Computed values

When orthorhombic CuGe$_4$P$_3$ in C222$_1$ is calculated with DFT (r2SCAN), the net magnetic moment is 0.00 μB per formula unit.
When rhombohedral Sn$_3$BaS$_4$ in R$\bar{3}$m is calculated with r²SCAN+rVV10, the magnetic moment is 0.00 μB per formula unit.
We ran r²SCAN+rVV10 on orthorhombic PbCa$_3$S$_4$ in Cmmm and found that its net magnetic moment is 0.00 μB/formula unit.
When hexagonal AlCr$_4$SiC$_2$ in P$\bar{6}$m2 is calculated with DFT (r2SCAN), the net magnetic moment is 0.00 μB/formula unit.
When K5Ti4O6F9 in P-3m1 is calculated with hybrid DFT (HSE06), the magnetic moment per formula unit is 0.00 μB.
We ran r²SCAN+U on rhombohedral GaCoPr$_2$O$_6$ in R$\bar{3}$ (remark: 4f moments left out) and found that its magnetic moment is 0.00 μB/formula unit.
When monoclinic GdLiP$_4$O$_{12}$ in C2/c is calculated with DFT (r2SCAN), the total spin moment is 7.00 μB per formula unit.
When orthorhombic Sn$_4$Sr$_3$Sb in Cmc2$_1$ is calculated with r²SCAN+rVV10, the total magnetic moment is 0.00 μB/formula unit.
We ran r²SCAN+rVV10 on tetragonal LaSrSbO in P4/nmm and found that its magnetic moment is 0.00 μB per formula unit.
When MgTi2B2O in Cmmm is calculated with DFT (PBE), the total spin moment is 0.00 μB/formula unit.
When monoclinic Ni$_8$CoFe$_3$ in C2/m is calculated with DFT-LDA (remark: another spin order may be lower), the magnetic moment per formula unit is 14.35 μB.
When monoclinic V$_2$Se$_5$ in P2$_1$/m is calculated with r²SCAN+D3(BJ) (remark: another spin order may be lower), the magnetic moment is 1.32 μB per formula unit.
When MnSiO3 in Pmma is calculated with rVV10 (remark: not the ground state), the net moment per formula unit is 4.99 μB.
We ran DFT (r2SCAN) on cubic NiYNaH$_6$ in F$\bar{4}$3m and found that its M$_{tot}$ per f.u. is 0.00 μ_B.
When orthorhombic MnTiBaAs$_2$O in Pmmm is calculated with AM05+U (remark: another spin order may be lower), the total magnetic moment per formula unit is 4.64 μB.
When tetragonal MoY$_2$O$_6$ in P$\bar{4}$2$_1$m is calculated with r²SCAN+rVV10, the net magnetic moment is 0.00 μB/formula unit.
When BaCu3Al2 in Cmmm is calculated with DFT (r2SCAN), the total spin moment per formula unit is 0.00 μB.
When Ag2SeO4 in Fddd is calculated with DFT (r2SCAN), the net magnetic moment is 0.00 μB per formula unit.
We ran r²SCAN+rVV10 on rhombohedral Ca$_2$AgKCl$_6$ in R3 and found that its total spin moment is 0.00 μB per formula unit.
When Li3U4O12 in Im-3 is calculated with DFT (r2SCAN) (remark: the magnetic order is undecided), the total spin moment is 3.00 μB/formula unit.
When tetragonal InZn$_2$AgS$_4$ in I$\bar{4}$ is calculated with hybrid DFT (HSE06), the magnetic moment per formula unit is 0.00 μB.
When trigonal MnInRb$_2$F$_6$ in P$\bar{3}$m1 is calculated with PBE+U, the net moment is 0.00 μB/formula unit.
When hexagonal GaTc3Y2 in No. 194 is calculated with DFT (r2SCAN), the net moment is 0.00 μB/formula unit.
When tetragonal CoIrGe in P4/nmm is calculated with DFT (PBEsol) (remark: another spin order may be lower), the net magnetic moment is 1.07 μB per formula unit.